Simulation summary

Compound & Space group & Functional & Result \\
\hline
InGa2Sb3As6 & P3m1 & PET-OMat-S (machine-learned potential) & conventional cell volume (12 atoms) 364.9 Å³ \\
CoNbGe & #62 & r²SCAN & conventional cell volume (Z = 4) 167.8 Å³ \\